First-principles data

CaAsO3 in P-1 was studied in r²SCAN, where its elastic constant (C44) equals 24.7 GPa, its elastic constant (C55) equals 37.7 GPa, its elastic constant (C66) equals 26.7 GPa, its elastic constant (C14) equals 10.6 GPa, its elastic constant (C15) equals 19.4 GPa and its elastic constant (C16) equals 9.8 GPa.

Within r²SCAN, monoclinic Na4Ti5O12 in C2/m is found to have an elastic constant (C46) of 3.2 GPa.

Within r2SCAN+rVV10, monoclinic C2H5N4Cl in P21 is found to have an elastic constant (C11) of 22.2 GPa, an elastic constant (C12) of 17.1 GPa, an elastic constant (C13) of 10.7 GPa, an elastic constant (C22) of 32.4 GPa, an elastic constant (C23) of 8.9 GPa and an elastic constant (C33) of 17.9 GPa.

Within r²SCAN, orthorhombic La2SnSi2 in Cmmm (remark: elastically unstable) is found to have an elastic constant (C44) of 29.3 GPa, an elastic constant (C55) of 62.0 GPa and an elastic constant (C66) of -1.6 GPa.

Within r²SCAN, cubic Ti4Cu2O in Fd-3m is found to have an elastic constant (C11) of 297 GPa, an elastic constant (C12) of 101 GPa and an elastic constant (C44) of 80.1 GPa.

Within r2SCAN+rVV10, triclinic C7H13ClOPdS in P-1 is found to have an elastic constant (C45) of 0.6 GPa, an elastic constant (C46) of 3.2 GPa and an elastic constant (C56) of 0.8 GPa.

orthorhombic TaMo5 in Cmmm was studied in r²SCAN, where its elastic constant (C11) equals 415 GPa, its elastic constant (C12) equals 214 GPa, its elastic constant (C13) equals 156 GPa, its elastic constant (C22) equals 421 GPa, its elastic constant (C23) equals 154 GPa and its elastic constant (C33) equals 478 GPa.

Within r²SCAN, TaNbSb4 in Cm is found to have an elastic constant (C46) of 9.7 GPa.

monoclinic Ba2NbN3 in C2/c was studied in r²SCAN, where its elastic constant (C46) equals -0.8 GPa.

rhombohedral NaBa3BiO6 in R-3c was studied in r²SCAN, where its elastic constant (C11) equals 140 GPa, its elastic constant (C12) equals 64.0 GPa, its elastic constant (C13) equals 45.8 GPa, its elastic constant (C33) equals 149 GPa, its elastic constant (C44) equals 37.0 GPa and its elastic constant (C14) equals -1.1 GPa.

Within r²SCAN, monoclinic WAs2 in C2/m is found to have an elastic constant (C46) of 32.9 GPa.

orthorhombic Ca2LaVN4 in Pmn21 was studied in r²SCAN, where its elastic constant (C44) equals 54.5 GPa, its elastic constant (C55) equals 52.3 GPa and its elastic constant (C66) equals 0.5 GPa.

alpha-Na2S2 in P-62m was studied in r²SCAN, where its elastic constant (C11) equals 54.5 GPa, its elastic constant (C12) equals 21.6 GPa, its elastic constant (C13) equals 11.2 GPa, its elastic constant (C33) equals 71.0 GPa and its elastic constant (C44) equals 10.3 GPa.

Within r²SCAN, orthorhombic KSrVO4 in P212121 is found to have an elastic constant (C44) of 34.5 GPa, an elastic constant (C55) of 32.5 GPa and an elastic constant (C66) of 31.3 GPa.

Within r2SCAN+U+rVV10, triclinic C10H16CoO10 in P-1 is found to have an elastic constant (C11) of 60.3 GPa, an elastic constant (C12) of 15.4 GPa, an elastic constant (C13) of 37.0 GPa, an elastic constant (C22) of 31.3 GPa, an elastic constant (C23) of 14.5 GPa and an elastic constant (C33) of 52.2 GPa.

orthorhombic LaTaN2 in Pnma was studied in r²SCAN, where its elastic constant (C44) equals 124 GPa, its elastic constant (C55) equals 132 GPa and its elastic constant (C66) equals 123 GPa.

monoclinic K2Th(AsO4)2 in P21/c was studied in r²SCAN, where its elastic constant (C46) equals 2.1 GPa.

tetragonal Ag2CdSiSe4 in I-42m was studied in r2SCAN+rVV10, where its elastic constant (C11) equals 68.9 GPa, its elastic constant (C12) equals 52.0 GPa, its elastic constant (C13) equals 50.9 GPa, its elastic constant (C33) equals 71.9 GPa, its elastic constant (C44) equals 13.5 GPa and its elastic constant (C66) equals 20.9 GPa.

Within r²SCAN, cubic NiHg in Pm-3m is found to have an elastic constant (C11) of 147 GPa, an elastic constant (C12) of 139 GPa and an elastic constant (C44) of 69.7 GPa.

Within r²SCAN, TiV2Mo6 in C2/m is found to have an elastic constant (C44) of 102 GPa, an elastic constant (C55) of 109 GPa, an elastic constant (C66) of 103 GPa, an elastic constant (C15) of -23.7 GPa, an elastic constant (C25) of 33.9 GPa and an elastic constant (C35) of -17.0 GPa.

Within r²SCAN, orthorhombic LuIrSi in Pnma is found to have an elastic constant (C44) of 117 GPa, an elastic constant (C55) of 102 GPa and an elastic constant (C66) of 102 GPa.

Within r²SCAN, tetragonal Ir5Sn6Bi in I4mm is found to have an elastic constant (C11) of 242 GPa, an elastic constant (C12) of 125 GPa, an elastic constant (C13) of 94.0 GPa, an elastic constant (C33) of 247 GPa, an elastic constant (C44) of 55.7 GPa and an elastic constant (C66) of 93.0 GPa.

Sr3Cr2HfO9 in C2 was studied in r2SCAN+U and HSE06, where its elastic constant (C46) equals -5.3 GPa.

monoclinic Mn2Si(P2O7)2 in C2/c was studied in r2SCAN+U, where its elastic constant (C44) equals 32.8 GPa, its elastic constant (C55) equals 54.5 GPa, its elastic constant (C66) equals 47.6 GPa, its elastic constant (C15) equals -19.1 GPa, its elastic constant (C25) equals -12.1 GPa and its elastic constant (C35) equals -3.2 GPa.